Calculated properties

Formula & Space group & System & Theory & Remark & Result \\
\hline
Al2(SeO3)3 & No. 176 & (11-22) face, terminated by O (out of SeO), with 2 O (out of 3 O), SeO, 2 Al (out of Al2SeO), SeO (out of Al2SeO), O (out of 3 O), Se (out of SeO) and 3 O beneath, from the bulk band edges & r2SCAN meta-GGA & - & surface ionization energy 7.25 eV \\
Na2GaAlO4 & I-4 & - & PET-MAD-S 1.6 (machine-learned potential) & without LO-TO splitting & maximum zone-center phonon frequency (no LO-TO splitting) 777 cm-1 \\